K(110)/Nb-terminated aluminium diboride-structured NbB$_2$(0001) stack; r2SCAN+rVV10; interface separation energy 1.09 J m-2; work of adhesion (capped at twice the metal surface energy) 0.26 J m-2; Young contact angle θ$_Y$ 0 deg; vertical distance across the interface 3.22 Å